Computed values

With r²SCAN+rVV10, we obtain for SiH3Te in #2 a formation energy per atom of 0.02 eV/atom.
With SCAN, we obtain for rhombohedral CsGeBr3 in R3m a formation energy per atom of -1.23 eV/atom.